## As$_{3}$Cr$_{3}$Cs in #11
hybrid DFT (HSE06) results
computed band gap: 0.00 eV